{"formula": "MgZnSn2As4", "sg": "I-4, #82", "case": "As vacancy (V(As))", "xc": "r2SCAN+rVV10 with HSE06 band edges", "number of unpaired electrons (q = +1)": 0.00, "number of unpaired electrons (q = 0)": 1, "number of unpaired electrons (q = -1)": 0.00}
{"formula": "Ag3BiSe3", "sg": "R3c, #161", "xc": "r2SCAN+rVV10", "hole effective mass mh* in the (001) plane [m_e]": 0.31, "c-axis hole mass mh,c [m_e]": 0.62}
{"formula": "AgSnSb", "sg": "F-43m, #216", "case": "uniaxially strained by +2.25% along [001]", "xc": "r2SCAN", "E_strain [meV atom⁻¹]": 2.176, "axial stress under uniaxial loading (tensile positive) [GPa]": 1.121}
{"formula": "Hg3BeSe4", "sg": "I-42m, #121", "xc": "r2SCAN + spin-orbit coupling", "remark": "The undoped crystal's own electrons and holes change the coefficient by 10 μV/K or more up to 10¹⁹ per cm³ at 600 K and up to 10¹⁹ at 900 K, and the second set's often at heavier doping and lower temperature too. Those values, of which some even have their sign reversed, hang on the gap, and on giving electrons and holes the same relaxation time. r2SCAN usually makes a gap too narrow. HSE06 gives these bands a gap of 0.71 eV", "undoped electrical conductivity over relaxation time at 300 K [×10¹⁸ per Ω m s]": 0.0087, "undoped electrical conductivity over relaxation time at 600 K [×10¹⁸ per Ω m s]": 0.26, "undoped electrical conductivity over relaxation time at 900 K [×10¹⁸ per Ω m s]": 0.95}
{"formula": "Ba2CoTeO6", "sg": "Fm-3m, #225", "xc": "r2SCAN+U", "per-axis rms displacement of Ba atoms from equilibrium at 0 K [Å]": 0.034, "per-axis rms displacement of Co atoms from equilibrium at 0 K [Å]": 0.041, "per-axis rms displacement of Te atoms from equilibrium at 0 K [Å]": 0.027, "per-axis rms displacement of O atoms from equilibrium at 0 K [Å]": 0.059}
{"formula": "Sc4Sb3Se", "sg": "Cmmm, #65", "xc": "PBEsol", "DOS near EF (about ±0.2 eV) [states/eV per atom]": 0.320, "Hill shear modulus [GPa]": 42.70, "VRH Young's modulus [GPa]": 107.6, "isotropic Poisson ratio (VRH)": 0.260, "speed of sound (longitudinal, polycrystalline) [km/s]": 4.871, "transverse sound velocity vt of the polycrystalline aggregate [km/s]": 2.773}
{"formula": "P21/c As2Se3(010) on F-43m InP(110)", "xc": "r2SCAN+rVV10", "work per unit area to separate the interface into two free surfaces [J/m^2]": 0.43, "minimum distance across the interface d_min [Å]": 2.93, "dipole-induced potential shift at the interface [eV]": -0.34}
{"formula": "Cu3Mo2O10", "sg": "P21/c, #14", "xc": "HSE06", "maximum absolute local magnetic moment on Cu (atomic-sphere integration) [Bohr magnetons]": 0.49}
{"formula": "Pd2Zn5", "sg": "P4/mbm", "xc": "r2SCAN", "interband imaginary permittivity ε″ at 3 eV": 10, "interband imaginary permittivity ε″ at 5 eV": 6.4}
{"formula": "FeRhBe2", "sg": "Fm-3m", "xc": "PBEsol", "remark": "the magnetic order is undecided", "total magnetic moment per atom [μB/atom]": 0.5}
{"formula": "Zr4Al3", "sg": "P6/mmm", "experiment": "density 5.372 g/cm³ (X-ray density)", "xc": "r2SCAN", "shear elastic modulus [GPa]": 86.5, "elastic modulus [GPa]": 207, "negative ratio of transverse to axial strain": 0.19, "volumetric mass density [g/cm3]": 5.36, "bulk modulus (K) [GPa]": 112, "Ranganathan–Ostoja-Starzewski anisotropy index": 0.05}
{"formula": "Rb3ScSb2", "sg": "Ibam, #72", "xc": "r2SCAN+rVV10", "c-axis hole mass mh,c [m_e]": 0.43, "a-axis hole effective mass [m_e]": 0.94, "effective mass of holes in the b direction [m_e]": 21}
{"formula": "Ir2NbAl", "sg": "P4/mmm", "xc": "r2SCAN", "critical temperature Tc (Coulomb pseudopotential μ* = 0.10) [K]": 2.5, "critical temperature Tc (Coulomb pseudopotential μ* = 0.16) [K]": 0.91}
{"formula": "Pb0.233Sc0.767S", "sg": "Cm, #8", "case": "randomly mixed alloy", "xc": "r2SCAN+rVV10", "remark": "The cell didn't keep the structure that is given, since its atoms moved up to 2.8 Å from their sites, the atoms of one kind of site moved 0.88 Å together and it was strained by 17%, so its values are those of a distorted form", "atomic volume [Å^3/atom]": 22}
{"formula": "Ca2Ir2Si", "sg": "C2/c, #15", "xc": "r2SCAN + spin-orbit coupling", "remark": "The undoped crystal's own electrons and holes change the coefficient by 10 μV/K or more up to 10²¹ per cm³ at 300 K, up to 10²¹ at 600 K and up to 10²¹ at 900 K, and the second set's often at heavier doping and lower temperature too. Those values, of which some even have their sign reversed, hang on the overlap, and on giving electrons and holes the same relaxation time. HSE06 gives these bands no gap", "undoped electrical conductivity over relaxation time at 300 K [×10¹⁸ per Ω m s]": 100, "undoped electrical conductivity over relaxation time at 600 K [×10¹⁸ per Ω m s]": 100, "undoped electrical conductivity over relaxation time at 900 K [×10¹⁸ per Ω m s]": 100}
{"formula": "Ba2Ag5In5", "sg": "Amm2, #38", "xc": "r2SCAN", "reflectivity (450 nm) [%]": 61, "reflectivity (550 nm) [%]": 58, "reflectivity (633 nm) [%]": 61, "reflectivity (650 nm) [%]": 62}
{"formula": "PtUSe4", "sg": "P2/m, #10", "xc": "r2SCAN+rVV10", "average Bader volume per Pt atom [Å^3]": 18.9, "average Bader volume per U atom [Å^3]": 19.3, "average Bader volume per Se atom [Å^3]": 27.3}
{"formula": "MgAg6Al3 (10-2) surface", "sg": "P21/m, #11", "xc": "r2SCAN", "surface energy σ [J/m^2]": 1.0}
{"formula": "Sc2Ni2Ga", "sg": "Immm", "xc": "r2SCAN", "remark": "metallic, and in good metals electrons carry most of the heat", "Pugh ratio (K/G)": 2.79, "longitudinal sound velocity vL [km/s]": 5.51, "transverse sound velocity [km/s]": 2.72, "mean sound velocity vm [km/s]": 3.05, "Debye temperature [K]": 362, "lower limit of lattice thermal conductivity [W/m·K]": 0.97}
{"formula": "Ba2CuAgAu6", "sg": "C2/m", "xc": "HSE06", "computed band-gap energy [eV]": 0.0}
{"formula": "Ti3IrCuIn3", "sg": "P-6, #174", "xc": "r2SCAN", "formation energy from the elements [eV/atom]": -0.4}
{"formula": "LiMn3S6", "sg": "P-3m1, #164", "xc": "r2SCAN+DMFT at 600 K with a fixed double counting", "magnetic-ion contribution to the states at the poorer edge of the DMFT gap (0 if there is no gap or a wide band sets it) [%]": 0.00}
{"formula": "La2Rh2Cu", "sg": "Immm", "xc": "r2SCAN", "DOS at the Fermi level [per eV per atom]": 0.60}
{"formula": "Y2NiIr3P4", "sg": "P-4m2, #115", "xc": "r2SCAN", "compression modulus [GPa]": 185}
{"formula": "IrAu3", "sg": "Pm-3m, #221", "xc": "WC", "remark": "doubtful", "DOS near EF (about ±0.2 eV) [states/eV per atom]": 0.874}
{"formula": "Na3ErCl6", "sg": "P21/c", "xc": "r2SCAN+rVV10", "me* at 14° from [10−1] [m_e]": 4.0, "me* at 22° from [101] [m_e]": 8.0, "me* along b [m_e]": 9.8}
{"formula": "Ti2MoMn3", "sg": "P4/mmm, #123", "xc": "r2SCAN", "second-order elastic constant C11 [GPa]": 393, "second-order elastic constant C12 [GPa]": 108, "second-order elastic constant C13 [GPa]": 91.0, "second-order elastic constant C33 [GPa]": 337, "second-order elastic constant C44 [GPa]": 80.5, "second-order elastic constant C66 [GPa]": 83.5}
{"formula": "CuBe2F6", "sg": "C2/c, #15", "xc": "r2SCAN+U", "average Bader volume per Cu atom [Å^3]": 9.0, "average Bader volume per Be atom [Å^3]": 1.3, "average Bader volume per F atom [Å^3]": 14.2}
{"formula": "Ba2YPd4Sn3", "sg": "P-4m2, #115", "xc": "r2SCAN", "hyperbolic bandwidth [eV]": 0.00, "mean imaginary part of the interband dielectric function from 800 to 2500 nm": 30}
{"formula": "LiMgCl2Br", "sg": "P21/m, #11", "xc": "LAK", "computed largest energy gap near the Fermi level [eV]": 6.037, "computed E_LUMO − E_HOMO [eV]": 6.037}
{"formula": "GaAlO3", "sg": "Pna21", "case": "F on O's site, site 4a at 0.15 0.83 0.82, in the growth that favours it most", "xc": "r2SCAN with HSE06 band edges", "defect formation energy at the valence band maximum (q = +1) [eV]": -3.24, "defect formation energy at the valence band maximum (q = 0) [eV]": 2.02}
{"formula": "CrCu2Pd", "sg": "P4/mmm", "xc": "MACE-MPA-0 (machine-learned potential)", "Hill shear modulus [GPa]": 55.66, "VRH Young's modulus [GPa]": 146.8, "elastic constant C11 [GPa]": 180.1, "elastic constant C12 [GPa]": 118.8, "elastic constant C13 [GPa]": 111.0, "elastic constant C33 [GPa]": 170.9}